First-principles data

| Formula | Case | Functional | Remark | Standard deviation over sites of the transition level above valence band (+1/0) [eV] |
|---|---|---|---|---|
| La–Si–O glass (18.2 at.% La, 18.2 at.% Si and 63.6 at.% O) | sodium interstitial (Na(i)) | DFT-HSE06 | this method failed its lab check; a learned potential made the glass; the carrier often lies away from the defect | 0.31 |